Simulation summary

## CuHo5S4 (space group I4/m, No. 87), temperature: 300
Boltzmann equation in the hybrid HSE06 results
mean ratio of phonon linewidth to phonon frequency at room temperature from the Boltzmann equation with HSE06 force constants: 0.42 %
wave-like tunneling fraction of κ_L at room temperature from the Boltzmann transport equation with HSE06: 0.36 %

## AlNi3LiO5 (space group C2/m, No. 12), temperature: 300
Boltzmann equation in the hybrid HSE06 results
mean ratio of phonon linewidth to phonon frequency at room temperature from the Boltzmann equation with HSE06 force constants: 2.10 %
wave-like tunneling fraction of κ_L at room temperature from the Boltzmann transport equation with HSE06: 8.00 %

## HgTe (space group F-43m, No. 216), temperature: 300
Boltzmann equation in the hybrid HSE06 results
mean ratio of phonon linewidth to phonon frequency at room temperature from the Boltzmann equation with HSE06 force constants: 4.87 %
wave-like tunneling fraction of κ_L at room temperature from the Boltzmann transport equation with HSE06: 2.92 %

## NiGeO3 (space group R-3, No. 148), temperature: 300
Boltzmann equation in the hybrid HSE06 results
mean ratio of phonon linewidth to phonon frequency at room temperature from the Boltzmann equation with HSE06 force constants: 1.31 %
wave-like tunneling fraction of κ_L at room temperature from the Boltzmann transport equation with HSE06: 1.90 %